First-principles data

Rh-Cu-Pt compound RhCuPt3 [I4mm] by PBEsol → unit cell volume 142.2 Å³, number of atoms in the cell 10
Pa-Pt-In compound PaPtIn [F-43m] by r2SCAN → unit cell volume 293.4 Å³, number of atoms in the cell 12
NaCaPO4 (calcium sodium phosphate) [Pnma] by r2SCAN → unit cell volume (Z = 4) 368.5 Å³, volume per atom 13.16 Å³
Sn2SeTe3 [P3m1] by rev-vdW-DF2 → unit cell volume 183.7 Å³, number of atoms in the cell 6